Computed values

La2Pd3Al4Si [P-4m2] | r²SCAN | principal component of the electric field gradient at the lanthanum site: 6.82 ×10²¹ V/m² | EFG asymmetry (La): 0.84 | La quadrupolar coupling magnitude: 34.0 MHz | position of the highest-frequency peak in the lanthanum NQR spectrum: 6.73 MHz | principal component of the electric field gradient at the silicon site: -4.24 ×10²¹ V/m² | EFG asymmetry (Si): 0.00
K2SrSnTe4 [I-42m] | r2SCAN+rVV10 | energy above the convex hull: 25 meV atom⁻¹ | cohesive energy (E_coh): 3.27 eV/atom | mass density: 4.61 g/cc | ΔEf with SOC: -1.110 eV/atom
intermetallic Fe₄Ir₃Pd [Pmmm, #47] | r²SCAN | unscreened plasma frequency: 4.12 eV | root-mean-square Fermi velocity: 4.35 ×10⁵ m/s | product of electrical resistivity ρ and carrier mean free path λ: 13.6 ×10⁻¹⁶ Ω m² | lowest Drude plasma frequency: 2.70 eV | largest principal plasma frequency: 5.86 eV | best-axis ρλ: 6.95 ×10⁻¹⁶ Ω m²
Bi₀.₂₅Y₀.₇₅VO₄ [I4₁/amd, #141], random alloy | HSE | theoretical electronic band gap: 4.15 eV
R3m InSe(0001) on I-42d CuInSe2(101) | r2SCAN+rVV10 | ideal work of separation (W_sep): 0.19 J m⁻² | smallest cross-interface atomic separation: 3.43 Å | dipole-induced potential shift at the interface: 0.00 eV
γ-B₄Na₂O₇ | r²SCAN | energy above the convex hull: 0.0 meV atom⁻¹ | cohesive energy (E_coh): 6.13 eV/atom | mass density: 2.54 g/cc [experimental value: B4Na2O7 (amorphous): density 2.4 g/cm³]
intermetallic Mn₂Fe [I4/mmm, #139] | r²SCAN | Mn 3d partial density of states at the Fermi level per eV per Mn atom: 0.37 | Fe 3d partial density of states at the Fermi level per eV per Fe atom: 1.13
Ba₂CuO₆Te [I4/mmm, #139] | r2SCAN+U | total magnetic moment per atom: 0.00 μB per atom
monolayer WSeS stacked on monolayer WS₂ | r2SCAN+rVV10 with HSE06 band edges (remark: this method failed a lab check: barrier for holes) | ΔEv (WS₂ relative to WSeS): 0.0522 eV
Ag₃Sn(100) (Pmmn) grown on YCuS₂(100) (Pnma) | r2SCAN+rVV10 | smallest cross-interface atomic separation: 2.49 Å | dipole-induced potential shift at the interface: 0.07 eV
Cu₂CdGeSe₄(103) (I-42m)/CuGaSe₂(103) (I-42d) interface | r2SCAN+rVV10 with HSE06 band edges | ΔEv (Cu₂CdGeSe₄ relative to CuGaSe₂): 0.05 eV | ΔEc (Cu₂CdGeSe₄ relative to CuGaSe₂): -0.49 eV
Sr2Ir [Fm-3m] | PBEsol + spin-orbit coupling | λ: 0.39 | percentage of the electron-phonon coupling constant λ from the three lowest branches: 65 % | superconducting transition temperature: 0.13 K | superconducting critical temperature Tc (anisotropic calculation): 0.14 K | critical temperature Tc estimated with McMillan's equation: 0.15 K | Allen-Dynes superconducting critical temperature: 0.15 K
LaSeCl [Pnma] | r2SCAN+rVV10 | vib. free energy (50 K): 26 meV atom⁻¹ | vib. free energy (100 K): 21 meV atom⁻¹ | vib. free energy (200 K): -1 meV atom⁻¹ | vib. free energy (298 K): -34 meV atom⁻¹ | vib. free energy (600 K): -179 meV atom⁻¹ | vib. free energy (1000 K): -431 meV atom⁻¹
Pm(0001) (P6₃/mmc) grown on LaLuO₃(111) (Pnma) | r2SCAN+rVV10 | smallest cross-interface atomic separation: 2.26 Å | dipole-induced potential shift at the interface: 2.42 eV
cerium manganese nitride (Ce₂MnN₃) [Immm, #71], double counting: following, bands: pbesol, kelvin: 600 | PBEsol+DMFT at 600 K with no 4f levels on trivalent Ce | spectral weight on magnetic ions normalised to the total at the poorer edge of the DMFT energy gap, assigned 0 if there is no gap or a broad band sets it: 0.00 %
intermetallic PtIn₂ [I4/mcm, #140] | HSE (remark: doubtful) | DOS near EF (about ±0.2 eV): 0.341 states/eV per atom
zirconium titanium nitride (ZrTi₅N₆) [C2/m, #12] | r²SCAN | Ti–N nearest-neighbor distance: 2.08 Å | Zr–N nearest-neighbor distance: 2.20 Å
intermetallic SrAg₃Al₂ [Cmcm, #63] | r²SCAN | reflectivity (450 nm): 54 % | reflectivity (550 nm): 59 % | reflectivity (633 nm): 62 % | reflectivity (650 nm): 61 %
calcium nickel germanide (CaNi₂Ge) [P6₃/mmc, #194] | r²SCAN | hyperbolic window width: 0.68 eV | average interband ε₂ between 800 and 2500 nm: 9.4
intermetallic VCrPd [P4/nmm, #129] | r2SCAN + spin-orbit coupling | MAE per unit volume: -0.20 MJ/m³ | magnetocrystalline energy: -0.026 meV per magnetic atom
hafnium tungsten iron boride (Hf₂WFe₅B₂) [P4/mbm, #127] | r²SCAN | Hf 5d partial density of states at the Fermi level per eV per Hf atom: 0.051 | W 5d partial density of states at the Fermi level per eV per W atom: 0.039 | Fe 3d partial density of states at the Fermi level per eV per Fe atom: 0.12 | B 2p partial density of states at the Fermi level per eV per B atom: 0.022
cesium praseodymium sulfide (CsPrS₂) [R-3m, #166], holes | HSE | peak thermoelectric power factor per relaxation time at 300 K for a thermopower magnitude of 100 μV/K or more: 17 ×10¹⁰ W/(m K² s)
Ge3Se2S [C2/m] | r²SCAN | CIELAB lightness L*: 87 | CIE a*: -4 | CIE 1976 b* coordinate: -2 | C* (CIELAB color): 5
CN [Pnnm, #58], 300 K | r²SCAN | lattice thermal conductivity κL in the a direction: 360 W m⁻¹ K⁻¹ | κL,b: 310 W m⁻¹ K⁻¹ | lattice thermal conductivity along the c axis: 770 W m⁻¹ K⁻¹